Calculated properties

With BLYP, we obtain for Ag2Si4TiZr (P4mm, tetragonal) a cell volume V of 139.5 Å³ and a number of formula units Z of 1.